Simulation summary

r2SCAN predicts that Zr3Al2N (P4132) has a formation energy relative to the convex hull of 55 meV/atom, an energy of cohesion of 5.81 eV per atom, a Fermi-level density of states of 0.45 per eV per atom, a bare linear specific-heat coefficient γb of 6.42 mJ/(mol K²) and a mass density of 5.64 g/cm³.
r2SCAN predicts that LaCuBN (P4/nmm) has a formation energy relative to the convex hull of 103 meV/atom, an energy of cohesion of 5.58 eV per atom, a Fermi-level density of states of 0.42 per eV per atom, a bare linear specific-heat coefficient γb of 4.00 mJ/(mol K²) and a mass density of 6.93 g/cm³.